Computed values

| Crystal | Symmetry | Functional | Result |
|---|---|---|---|
| wurtzite CuCl | P63mc | PBE | volume of the conventional unit cell (Z = 2) 79.90 Å³ |
| Tl3PoF | Pm-3m | PBEsol | volume of the conventional unit cell (5 atoms) 142.2 Å³; volume per atom 28.45 Å³ |
| Cu$_{4}$Cd$_{3}$GeBi$_{4}$ | P$\bar{4}$3m | vdW-DF3-opt1 | unit-cell volume 263.5 Å³; number of formula units Z 1; volume per atom 21.96 Å³ |
| InGaAsP | P1 | r²SCAN | cell volume V 609.0 Å³; number of formula units Z 6 |
| TiS$_{2}$ | I4$_{1}$/amd | revTPSS | volume of the unit cell (12 atoms) 233.0 Å³; volume per atom 19.41 Å³ |
| Hf2Zr2CN3 | Pmmm | PBEsol | volume of the conventional unit cell (8 atoms) 94.63 Å³ |
| ordered Sn$_{0.5}$Si$_{0.5}$S$_{2}$ | I$\bar{4}$ | PET-OMat-S (machine-learned potential) | conventional cell volume 323.7 Å³; number of atoms in the cell 12 |
| LaCuO$_{2}$ | R$\bar{3}$m | PBEsol | unit-cell volume (hexagonal axes, Z = 3) 157.9 Å³ |